{"compound": "bcc Cr (110) grown on hexagonal CdS (10-10), coincidence cell 3", "method": "r2SCAN+rVV10", "minimum atom–atom distance between film and substrate [Å]": 2.32, "interface dipole potential [eV]": 0.183}
{"compound": "body-centered cubic W (110) grown on t-ZrO2 (100)", "method": "r2SCAN+rVV10", "minimum atom–atom distance between film and substrate [Å]": 2.18, "interface dipole potential [eV]": 2.28}
{"compound": "SiO2 (001) (P41212) grown on orthorhombic ScAlO3 (100), coincidence cell 2", "method": "r2SCAN+rVV10", "minimum atom–atom distance between film and substrate [Å]": 1.62}
{"compound": "hexagonal MoP (10-11) grown on tetragonal Cu2HgSiTe4 (110)", "method": "r2SCAN+rVV10", "minimum atom–atom distance between film and substrate [Å]": 2.40, "interface dipole potential [eV]": -0.28}
{"compound": "cubic LaPt2 (110) grown on α-CaF2 (110)", "method": "r2SCAN+rVV10", "minimum atom–atom distance between film and substrate [Å]": 2.42, "interface dipole potential [eV]": 1.57}
{"compound": "hexagonal C (0001) grown on monoclinic HfS3 (001)", "method": "r2SCAN+rVV10", "minimum atom–atom distance between film and substrate [Å]": 3.29, "interface dipole potential [eV]": -0.758}
{"compound": "orthorhombic Pd3B (001) grown on cubic InAs (110)", "method": "r2SCAN+rVV10", "minimum atom–atom distance between film and substrate [Å]": 2.07, "interface dipole potential [eV]": 0.49}
{"compound": "cubic TiN (100) grown on orthorhombic BiInO3 (110)", "method": "r2SCAN+rVV10", "minimum atom–atom distance between film and substrate [Å]": 1.70, "interface dipole potential [eV]": -1.52}